Calculated properties

tetragonal Ba$_{2}$MgSi$_{2}$O$_{7}$, vacancy on the O sublattice, Wyck. 4e, frac. coords 0.36 0.86 0.75, defect's lowest-energy growth limit by r2SCAN with HSE06 band edges (remark: further charges may be stable) -> defect formation energy at the valence band maximum (q = +1) -2.09 eV, defect formation energy at the valence band maximum (q = 0) 1.05 eV
Sr$_{2}$(CN$_{2}$)Cl$_{2}$ (space group #12), S-for-Cl substitution, at the allowed chemical potentials that minimize its formation energy by r2SCAN with HSE06 band edges -> defect formation energy at the valence band maximum (q = +1) 2.62 eV, defect formation energy at the valence band maximum (q = 0) 2.90 eV, defect formation energy at the valence band maximum (q = -1) 4.24 eV
Ruddlesden–Popper NaNdTiO$_{4}$ (space group #129), Nd-on-Na antisite defect, at the allowed chemical potentials that minimize its formation energy by r2SCAN with HSE06 band edges (remark: further charges may be stable; The perfect crystal gains by a distortion that a defect or a carrier set off in another calculation, so it is probably unstable at 0 K, and these numbers are for the undistorted form) -> defect formation energy at the valence band maximum (q = +2) -7.35 eV
AgPO$_{3}$ (space group #14), F-for-O substitution, Wyck. 4e, frac. coords 0.38 0.73 0.06, defect's lowest-energy growth limit by r2SCAN with HSE06 band edges -> defect formation energy at the valence band maximum (q = +1) -0.88 eV, defect formation energy at the valence band maximum (q = -1) 4.79 eV